- ordered Hg0.75Zn0.25S, (010)-cut slab, ~8 Å thick, indexed on the ordered crystal's axes, outermost S replaced by Te: HSE06 conduction band minimum below the vacuum level 3.77 eV
- In2GeSe (I-42d, #122), (101) surface plane, top layer a half layer of In, then Se, from the bulk band edges: r2SCAN+rVV10 conduction band minimum below the vacuum level 4.92 eV
- Nb2RuTe4 (C2/m, #12), (110) surface plane, slab thickness = 10.6 Å: HSE06 (remark: doubtful) conduction band minimum below the vacuum level 4.54 eV
- Ba2SrO3 (P-3m1, #164), (10-10) surface plane, top layer BaO, then SrO, from the bulk band edges: r²SCAN conduction band minimum below the vacuum level 0.76 eV
- InCrS3, neutral Cr-on-In antisite in a sheet, 20-atom cell: HISS (remark: doubtful) conduction band minimum below the vacuum level 4.92 eV
- β-ZnP2O6, (100) surface plane, top layer O, then O, a half layer of O and P, from the bulk band edges: HSE06 conduction band minimum below the vacuum level 4.64 eV
- MgNb2O6 (P42/mnm, #136), (100) surface plane, top layer 3 O, then MgNb2, from the bulk band edges: HSE06 conduction band minimum below the vacuum level 5.14 eV
- ordered CdTe0.2S0.8 (I-4m2, #119), (001) surface plane, top layer a half layer of Cd, then Te, from the bulk band edges: HSE06 conduction band minimum below the vacuum level 4.02 eV
- Fr2Te3 (Cmc21, #36), (110) surface plane, slab thickness = 13.9 Å: HSE06 conduction band minimum below the vacuum level 2.79 eV
- Ba2UO2(PO4)2 (P-1, #2), (111) surface plane, top layer 2 O, then 4 O, from the bulk band edges: r²SCAN conduction band minimum below the vacuum level 4.64 eV
- Mn3(AsO4)2 (P21/c, #14), (011) surface plane, top layer a half layer of O, then Mn, a half layer of O and As, from the bulk band edges: r2SCAN+U conduction band minimum below the vacuum level 4.27 eV
- SrBi2B4O10 (P-1, #2), (001) surface plane, top layer O, then O and BiO, from the bulk band edges: HSE06 conduction band minimum below the vacuum level 1.57 eV
- Ba2TmInSe5 (Cmc21), (010) surface, ending in Se over InSe, from the bulk band edges: HSE06 (remark: 4f levels left out) conduction band minimum below the vacuum level 4.17 eV
- SrScAgSSe2 (Cmcm, #63), (110) surface plane, slab thickness = 11.5 Å: LDA conduction band minimum below the vacuum level 3.85 eV
- Ag2GaBSe4 (I-4, #82), (101) surface plane, top layer Ag, then Se, from the bulk band edges: r²SCAN conduction band minimum below the vacuum level 4.02 eV
- B1 CrN, (210) surface plane, top layer CrN, then CrN, from the bulk band edges: HSE06 conduction band minimum below the vacuum level 3.28 eV
- Sb2S2Te, nanosheet, parallel bilayer, S-on-S stacking: LDA conduction band minimum below the vacuum level 5.08 eV
- NiSeO3 (Pnma, #62), (110) surface plane, top layer a half layer of Se2O2, then O, from the bulk band edges: HSE06 conduction band minimum below the vacuum level 2.99 eV
- post-perovskite CaSnO3, (011) surface plane, top layer O, then O and O, from the bulk band edges: HSE06 conduction band minimum below the vacuum level 4.10 eV
- YHOS (P21/m, #11), (010) surface plane, slab thickness = 7.7 Å: r²SCAN conduction band minimum below the vacuum level 1.95 eV
- WC-type ZrSe, (11-20) surface plane, slab thickness = 21.2 Å: r²SCAN conduction band minimum below the vacuum level 3.33 eV
- MgBeSe2 (I-42d, #122), (101) surface plane, top layer a half layer of Se, then Mg, from the bulk band edges: HSE06 conduction band minimum below the vacuum level 2.89 eV
- RuSe2 (C2/m, #12), nanosheet, N = 2 layers: SG4 conduction band minimum below the vacuum level 4.33 eV
- Ga3AlPSb3 (P3m1, #156), (11-20) surface plane, slab thickness = 8.4 Å: HISS+SOC (remark: doubtful: this k-mesh is coarse for a metal) conduction band minimum below the vacuum level 3.75 eV